Calculated properties

| Compound | Symmetry | Method | Compressive thermal stress along a per unit temperature rise in a fixed cell at 300 K [MPa/K] | Thermal pressure coefficient along the b axis at 300 K [MPa/K] | ∂Pc/∂T at constant strain at 300 K [MPa/K] |
|---|---|---|---|---|---|
| stannite copper zinc germanium selenide | - | r2SCAN | 2.0 | 2.0 | 2.1 |
| Ti₄O₅ | I4/m | r2SCAN+U | 3.7 | 3.7 | 3.4 |